## Ca2Mn2C3 in C2/m
r²SCAN results
nearest neighbours (Mn–C): 1.79 Å
nearest neighbours (Ca–C): 2.51 Å

## MgHf3Zr2N6 in C2/m
r²SCAN results
states at the Fermi level per eV per atom of its element (Hf 5d): 0.23
states at the Fermi level per eV per atom of its element (Zr 4d): 0.51
states at the Fermi level per eV per atom of its element (N 2p): 0.065

## GdScGe in I4/mmm
r²SCAN results
electrons per atom (filled shells, Gd 5d): 2.1
band centre from the Fermi level (filled shells, Gd 5d): -1.73 eV
electrons per atom (filled shells, Gd 4f): 7.0
band centre from the Fermi level (filled shells, Gd 4f): -5.44 eV
electrons per atom (filled shells, Sc 3d): 1.8
band centre from the Fermi level (filled shells, Sc 3d): -1.55 eV

## Fm-3m Pt(111) on R-3c Ni3C(01-12)
r2SCAN+rVV10 results
work of separation: 4.28 J/m²
shortest distance across: 2.42 Å
contact potential: 1.22 eV